Calculated properties

When a substitutionally disordered alloy of Zr5Ge2.25Ir0.75 (P63/mcm, No. 193) is calculated with r2SCAN, the volume is 19.9 Å³ per atom.

When In4Ga2N3As3 (P3m1) is calculated with r2SCAN, the energy of formation is -0.06 eV per atom.

When Ca1 Ir1 Rh1 (Imma, No. 74) is calculated with r2SCAN, the density is 10.49 g/cm³, the energy above competing phases is 4 meV/atom, the cohesive energy is 5.37 eV/atom and the states at Fermi level is 0.83 per eV per atom.

We ran r2SCAN on Ba4 Ca1 Zn1 (P4/mmm, No. 123) and found that its volume is 51.0 Å³ per atom.

When O substituting for P in Ag1 Ca1 P1 (P-62m, No. 189) (site 2d at 1/3 2/3 0.5, in the growth that favours it most) is calculated with r²SCAN with HSE06 band edges, the formation energy with Fermi level in mid gap is 3.11 eV.

We ran r2SCAN on Al1 Ge2 Mg1 Mn2 (P4mm, No. 99) and found that its volume is 16.7 Å³ per atom.

We ran r2SCAN on YMo16O44 (R-3) (remark: the magnetic order is undecided) and found that its net moment is 0.02 μB per atom.

We ran r²SCAN+rVV10 shifted to the HSE06 gap on C16H12N2O2 (P21/c, No. 14) and found that its onset of direct absorption at 1 per μm is 2.81 eV, its computed onset above band gap is 0.12 eV, its onset of direct absorption at 10 per μm is 2.83 eV, its direct absorption at 589 nm is 0.00 per μm and its efficiency of an ideal solar cell 0.5 μm thick by direct absorption is 6.6 %.